Calculated properties

At the DFT (r2SCAN) level, Cu2MgSbS4 in I-42m shows an imaginary part of the interband dielectric function at 3 eV of 6.8 and an imaginary part of the interband dielectric function at 5 eV of 5.1.

According to r2SCAN+SOC, tetragonal MgFeRh₄Al₂ in P4/mmm, tetragonal has a magnetization due to electron spin of 0.48 T.

According to hybrid DFT (HSE06), rhombohedral MnPt₃O₈(0001) surface in R3̄m, rhombohedral (terminated by 4 O over MnPt₃, from the bulk band edges) has a surface electron affinity χ of 5.71 eV.

At the DFT (r2SCAN) level, tetragonal Li₂Au₅Cd in I4/mmm, tetragonal shows an absorption cross section per particle volume (C_abs/V) for a small sphere immersed in water, 400 to 700 nm of 27 μm²/μm³ and an absorption cross section per particle volume (C_abs/V) for a small sphere immersed in water, 700 to 1350 nm of 1.6 μm²/μm³.